Simulation summary

Within PET-MAD-S 1.6 (machine-learned potential), ZrIn3 (I4/mmm) (+2.4% biaxial strain in the (001) plane) is found to have a strain energy of 13.34 meV/atom and a ⟨σ∥⟩ (tension positive) of 3.922 GPa. Al3In3P4As2 (P3m1, No. 156) (+3% biaxial strain in the (0001) plane, other dimensions held) was studied in PET-OMat-S (machine-learned potential), where its strain energy equals 20.11 meV/atom and its ⟨σ∥⟩ (tension positive) equals 4.101 GPa.